C8H4N4O2Pb [C2221], p-type carriers; HSE06+SOC (remark: The holes are so heavy that they may hop rather than move in bands, which the calculation assumes); thermopower at 900 K for a doping level of 1e+18 cm⁻³ 823 μV K⁻¹; thermopower at 900 K for a doping level of 1e+19 cm⁻³ 625 μV K⁻¹; thermopower at 900 K for a doping level of 1e+20 cm⁻³ 427 μV K⁻¹; thermopower at 900 K for a doping level of 1e+21 cm⁻³ 233 μV K⁻¹
SnGaSr [P63/mmc], p-type carriers; r2SCAN+SOC (remark: The undoped crystal's own electrons and holes change the coefficient by 10 μV/K or more up to 10²¹ per cm³ at 300 K, up to 10²¹ at 600 K and up to 10²¹ at 900 K, and the second set's often at heavier doping and lower temperature too. Those values, of which some even have their sign reversed, hang on the overlap, and on giving electrons and holes the same relaxation time. r2SCAN can close a real gap. HSE06 gives these bands no gap); thermopower at 900 K for a doping level of 1e+18 cm⁻³ -35 μV K⁻¹; thermopower at 900 K for a doping level of 1e+19 cm⁻³ -35 μV K⁻¹; thermopower at 900 K for a doping level of 1e+20 cm⁻³ -33 μV K⁻¹; thermopower at 900 K for a doping level of 1e+21 cm⁻³ -9 μV K⁻¹
Sr3Sc(BO3)3 [R-3], holes; r2SCAN+SOC (remark: The holes are so heavy that they may hop rather than move in bands, which the calculation assumes); thermopower at 900 K for a doping level of 1e+18 cm⁻³ 837 μV K⁻¹; thermopower at 900 K for a doping level of 1e+19 cm⁻³ 639 μV K⁻¹; thermopower at 900 K for a doping level of 1e+20 cm⁻³ 440 μV K⁻¹; thermopower at 900 K for a doping level of 1e+21 cm⁻³ 240 μV K⁻¹
SrSn2As2 [R-3m], electrons; HSE06+SOC; thermopower at 900 K for a doping level of 1e+18 cm⁻³ -82 μV K⁻¹; thermopower at 900 K for a doping level of 1e+19 cm⁻³ -103 μV K⁻¹; thermopower at 900 K for a doping level of 1e+20 cm⁻³ -191 μV K⁻¹; thermopower at 900 K for a doping level of 1e+21 cm⁻³ -94 μV K⁻¹
weberite-type Ag2Te2O7, p-type carriers; HSE06+SOC (remark: The holes are so heavy that they may hop rather than move in bands, which the calculation assumes); thermopower at 900 K for a doping level of 1e+18 cm⁻³ -344 μV K⁻¹; thermopower at 900 K for a doping level of 1e+19 cm⁻³ -263 μV K⁻¹; thermopower at 900 K for a doping level of 1e+20 cm⁻³ 365 μV K⁻¹; thermopower at 900 K for a doping level of 1e+21 cm⁻³ 241 μV K⁻¹
Zn2Sr2As3 [C2/m], electron transport; r2SCAN+SOC (remark: The undoped crystal's own electrons and holes change the coefficient by 10 μV/K or more up to 10¹⁹ per cm³ at 600 K and up to 10²⁰ at 900 K, and the second set's often at heavier doping and lower temperature too. Those values hang on the gap, and on giving electrons and holes the same relaxation time. r2SCAN usually makes a gap too narrow. HSE06 gives these bands a gap of 0.65 eV); thermopower at 900 K for a doping level of 1e+19 cm⁻³ -100 μV K⁻¹; thermopower at 900 K for a doping level of 1e+20 cm⁻³ -184 μV K⁻¹; thermopower at 900 K for a doping level of 1e+21 cm⁻³ -45 μV K⁻¹
half-Heusler BiPtSc, electron transport; HSE06+SOC; thermopower at 900 K for a doping level of 1e+18 cm⁻³ 3 μV K⁻¹; thermopower at 900 K for a doping level of 1e+19 cm⁻³ -25 μV K⁻¹; thermopower at 900 K for a doping level of 1e+20 cm⁻³ -139 μV K⁻¹
CdCu2SiSe2S2 [C2], electron transport; r2SCAN+SOC; thermopower at 900 K for a doping level of 1e+18 cm⁻³ -415 μV K⁻¹; thermopower at 900 K for a doping level of 1e+19 cm⁻³ -228 μV K⁻¹; thermopower at 900 K for a doping level of 1e+20 cm⁻³ -94 μV K⁻¹
BiAsSe3 [P21/m], p-type carriers; r2SCAN+SOC (remark: The undoped crystal's own electrons and holes change the coefficient by 10 μV/K or more up to 10¹⁸ per cm³ at 300 K, up to 10¹⁹ at 600 K and up to 10²⁰ at 900 K, and the second set's often at heavier doping and lower temperature too. Those values hang on the gap, and on giving electrons and holes the same relaxation time. r2SCAN usually makes a gap too narrow. HSE06 gives these bands a gap of 0.30 eV); thermopower at 900 K for a doping level of 1e+19 cm⁻³ 61 μV K⁻¹; thermopower at 900 K for a doping level of 1e+20 cm⁻³ 181 μV K⁻¹; thermopower at 900 K for a doping level of 1e+21 cm⁻³ 101 μV K⁻¹
PdPrP [P63/mmc], electron transport; r2SCAN+SOC (remark: The undoped crystal's own electrons and holes change the coefficient by 10 μV/K or more up to 10²¹ per cm³ at 300 K, up to 10²¹ at 600 K and up to 10²¹ at 900 K, and the second set's often at heavier doping and lower temperature too. Those values hang on the overlap, and on giving electrons and holes the same relaxation time. r2SCAN can close a real gap. In the DFT code and without spin-orbit coupling, HSE06 gives these bands no gap); thermopower at 900 K for a doping level of 1e+18 cm⁻³ -14 μV K⁻¹; thermopower at 900 K for a doping level of 1e+19 cm⁻³ -14 μV K⁻¹; thermopower at 900 K for a doping level of 1e+20 cm⁻³ -14 μV K⁻¹; thermopower at 900 K for a doping level of 1e+21 cm⁻³ -18 μV K⁻¹
Ga2BaB2O7 [Cmcm], p-type carriers; HSE06+SOC; thermopower at 900 K for a doping level of 1e+18 cm⁻³ 831 μV K⁻¹; thermopower at 900 K for a doping level of 1e+19 cm⁻³ 633 μV K⁻¹; thermopower at 900 K for a doping level of 1e+20 cm⁻³ 434 μV K⁻¹; thermopower at 900 K for a doping level of 1e+21 cm⁻³ 237 μV K⁻¹
Sm2SCl4 [C2/c], p-type carriers; r2SCAN+SOC; thermopower at 900 K for a doping level of 1e+18 cm⁻³ 800 μV K⁻¹; thermopower at 900 K for a doping level of 1e+19 cm⁻³ 602 μV K⁻¹; thermopower at 900 K for a doping level of 1e+20 cm⁻³ 404 μV K⁻¹; thermopower at 900 K for a doping level of 1e+21 cm⁻³ 206 μV K⁻¹
YKO2 [R-3m], electron transport; HSE06+SOC; thermopower at 900 K for a doping level of 1e+18 cm⁻³ -695 μV K⁻¹; thermopower at 900 K for a doping level of 1e+19 cm⁻³ -497 μV K⁻¹; thermopower at 900 K for a doping level of 1e+20 cm⁻³ -302 μV K⁻¹; thermopower at 900 K for a doping level of 1e+21 cm⁻³ -130 μV K⁻¹
SnBi4Te7 [P-3m1], electron transport; HSE06+SOC; thermopower at 900 K for a doping level of 1e+20 cm⁻³ -96 μV K⁻¹
ThCu2Ba2S5 [C2/m], p-type carriers; HSE06+SOC; thermopower at 900 K for a doping level of 1e+18 cm⁻³ 746 μV K⁻¹; thermopower at 900 K for a doping level of 1e+19 cm⁻³ 548 μV K⁻¹; thermopower at 900 K for a doping level of 1e+20 cm⁻³ 350 μV K⁻¹; thermopower at 900 K for a doping level of 1e+21 cm⁻³ 159 μV K⁻¹
molybdenum(VI) oxide (MoO3) [Pc], p-type carriers; HSE06+SOC; thermopower at 900 K for a doping level of 1e+18 cm⁻³ 878 μV K⁻¹; thermopower at 900 K for a doping level of 1e+19 cm⁻³ 680 μV K⁻¹; thermopower at 900 K for a doping level of 1e+20 cm⁻³ 482 μV K⁻¹; thermopower at 900 K for a doping level of 1e+21 cm⁻³ 287 μV K⁻¹
Ti4Ba2O9F2 [C2/m], electron transport; HSE06+SOC; thermopower at 900 K for a doping level of 1e+18 cm⁻³ -752 μV K⁻¹; thermopower at 900 K for a doping level of 1e+19 cm⁻³ -553 μV K⁻¹; thermopower at 900 K for a doping level of 1e+20 cm⁻³ -354 μV K⁻¹; thermopower at 900 K for a doping level of 1e+21 cm⁻³ -153 μV K⁻¹
MgCaGe2O6 [C2/c], electron transport; r2SCAN+SOC; thermopower at 900 K for a doping level of 1e+18 cm⁻³ -522 μV K⁻¹; thermopower at 900 K for a doping level of 1e+19 cm⁻³ -325 μV K⁻¹; thermopower at 900 K for a doping level of 1e+20 cm⁻³ -146 μV K⁻¹
NaCl-type cesium bromide, electron transport; HSE06+SOC; thermopower at 900 K for a doping level of 1e+18 cm⁻³ -514 μV K⁻¹; thermopower at 900 K for a doping level of 1e+19 cm⁻³ -318 μV K⁻¹; thermopower at 900 K for a doping level of 1e+20 cm⁻³ -142 μV K⁻¹
Ca6TeSe5 [C2/m], holes; r2SCAN+SOC; thermopower at 900 K for a doping level of 1e+18 cm⁻³ 632 μV K⁻¹; thermopower at 900 K for a doping level of 1e+19 cm⁻³ 435 μV K⁻¹; thermopower at 900 K for a doping level of 1e+20 cm⁻³ 243 μV K⁻¹; thermopower at 900 K for a doping level of 1e+21 cm⁻³ 88 μV K⁻¹
SnCuLu [P63mc], p-type carriers; r2SCAN+SOC (remark: The undoped crystal's own electrons and holes change the coefficient by 10 μV/K or more up to 10²¹ per cm³ at 300 K, up to 10²¹ at 600 K and up to 10²¹ at 900 K, and the second set's often at heavier doping and lower temperature too. Those values, of which some even have their sign reversed, hang on the overlap, and on giving electrons and holes the same relaxation time. r2SCAN can close a real gap. HSE06 gives these bands no gap); thermopower at 900 K for a doping level of 1e+18 cm⁻³ -29 μV K⁻¹; thermopower at 900 K for a doping level of 1e+19 cm⁻³ -29 μV K⁻¹; thermopower at 900 K for a doping level of 1e+20 cm⁻³ -28 μV K⁻¹; thermopower at 900 K for a doping level of 1e+21 cm⁻³ -8 μV K⁻¹
minium (lead(II,IV) oxide), p-type carriers; r2SCAN+SOC; thermopower at 900 K for a doping level of 1e+18 cm⁻³ 756 μV K⁻¹; thermopower at 900 K for a doping level of 1e+19 cm⁻³ 560 μV K⁻¹; thermopower at 900 K for a doping level of 1e+20 cm⁻³ 362 μV K⁻¹; thermopower at 900 K for a doping level of 1e+21 cm⁻³ 162 μV K⁻¹
beta-zinc molybdate, electron transport; r2SCAN+SOC; thermopower at 900 K for a doping level of 1e+18 cm⁻³ -695 μV K⁻¹; thermopower at 900 K for a doping level of 1e+19 cm⁻³ -497 μV K⁻¹; thermopower at 900 K for a doping level of 1e+20 cm⁻³ -302 μV K⁻¹; thermopower at 900 K for a doping level of 1e+21 cm⁻³ -134 μV K⁻¹
Mg2Sr2As3 [C2/m], electron transport; HSE06+SOC; thermopower at 900 K for a doping level of 1e+18 cm⁻³ -520 μV K⁻¹; thermopower at 900 K for a doping level of 1e+19 cm⁻³ -413 μV K⁻¹; thermopower at 900 K for a doping level of 1e+20 cm⁻³ -218 μV K⁻¹; thermopower at 900 K for a doping level of 1e+21 cm⁻³ -47 μV K⁻¹
vanadium(V) oxide (V2O5) [P21/c], p-type carriers; r2SCAN+SOC (remark: The holes are so heavy that they may hop rather than move in bands, which the calculation assumes); thermopower at 900 K for a doping level of 1e+18 cm⁻³ 871 μV K⁻¹; thermopower at 900 K for a doping level of 1e+19 cm⁻³ 673 μV K⁻¹; thermopower at 900 K for a doping level of 1e+20 cm⁻³ 474 μV K⁻¹; thermopower at 900 K for a doping level of 1e+21 cm⁻³ 276 μV K⁻¹
Sn2GeF8 [C2/m], p-type carriers; HSE06+SOC; thermopower at 900 K for a doping level of 1e+18 cm⁻³ 805 μV K⁻¹; thermopower at 900 K for a doping level of 1e+19 cm⁻³ 606 μV K⁻¹; thermopower at 900 K for a doping level of 1e+20 cm⁻³ 408 μV K⁻¹; thermopower at 900 K for a doping level of 1e+21 cm⁻³ 206 μV K⁻¹
titania (TiO2) [Pnma], electron transport; HSE06+SOC; thermopower at 900 K for a doping level of 1e+18 cm⁻³ -801 μV K⁻¹; thermopower at 900 K for a doping level of 1e+19 cm⁻³ -603 μV K⁻¹; thermopower at 900 K for a doping level of 1e+20 cm⁻³ -405 μV K⁻¹; thermopower at 900 K for a doping level of 1e+21 cm⁻³ -210 μV K⁻¹
antiperovskite PbYb3O, electron transport; r2SCAN+SOC (remark: The undoped crystal's own electrons and holes change the coefficient by 10 μV/K or more up to 10²¹ per cm³ at 300 K, up to 10²¹ at 600 K and up to 10²¹ at 900 K, and the second set's often at heavier doping and lower temperature too. Those values hang on the overlap, and on giving electrons and holes the same relaxation time. r2SCAN can close a real gap); thermopower at 900 K for a doping level of 1e+18 cm⁻³ -98 μV K⁻¹; thermopower at 900 K for a doping level of 1e+19 cm⁻³ -98 μV K⁻¹; thermopower at 900 K for a doping level of 1e+20 cm⁻³ -98 μV K⁻¹; thermopower at 900 K for a doping level of 1e+21 cm⁻³ -94 μV K⁻¹
tetragonal palladium(II) oxide [P42/mmc], p-type carriers; r2SCAN+SOC (remark: The undoped crystal's own electrons and holes change the coefficient by 10 μV/K or more up to 10²¹ per cm³ at 300 K, up to 10²¹ at 600 K and up to 10²¹ at 900 K, and the second set's often at heavier doping and lower temperature too. Those values hang on the overlap, and on giving electrons and holes the same relaxation time. r2SCAN can close a real gap); thermopower at 900 K for a doping level of 1e+18 cm⁻³ 26 μV K⁻¹; thermopower at 900 K for a doping level of 1e+19 cm⁻³ 27 μV K⁻¹; thermopower at 900 K for a doping level of 1e+20 cm⁻³ 30 μV K⁻¹; thermopower at 900 K for a doping level of 1e+21 cm⁻³ 58 μV K⁻¹
CaSr2As2 [Ibam], electron transport; HSE06+SOC; thermopower at 900 K for a doping level of 1e+18 cm⁻³ -513 μV K⁻¹; thermopower at 900 K for a doping level of 1e+19 cm⁻³ -324 μV K⁻¹; thermopower at 900 K for a doping level of 1e+20 cm⁻³ -186 μV K⁻¹; thermopower at 900 K for a doping level of 1e+21 cm⁻³ -106 μV K⁻¹
Bi2Te3-type diindium tritelluride, p-type carriers; HSE06+SOC; thermopower at 900 K for a doping level of 1e+21 cm⁻³ 9 μV K⁻¹
cubic antiperovskite Na3OCl, p-type carriers; r2SCAN+SOC (remark: The holes are so heavy that they may hop rather than move in bands, which the calculation assumes); thermopower at 900 K for a doping level of 1e+18 cm⁻³ 938 μV K⁻¹; thermopower at 900 K for a doping level of 1e+19 cm⁻³ 740 μV K⁻¹; thermopower at 900 K for a doping level of 1e+20 cm⁻³ 542 μV K⁻¹; thermopower at 900 K for a doping level of 1e+21 cm⁻³ 343 μV K⁻¹